Calculated properties

Formula; Symmetry; Theory; Result
Zr3Sn; Cmcm; PET-OMat-S (machine-learned potential); conventional cell volume (Z = 4) 357.7 Å³
Pt5AlGe; P4/mmm; r2SCAN meta-GGA; volume of the unit cell (Z = 1) 108.8 Å³
In4Ga3Te6Se; P-1; r2SCAN+D3(BJ)-ATM; "unit cell volume 377.4 Å³; number of formula units Z 1; volume per atom 26.96 Å³"
trigonal PbHgSe2; #156; RPBE; volume of the conventional unit cell (4 atoms) 149.2 Å³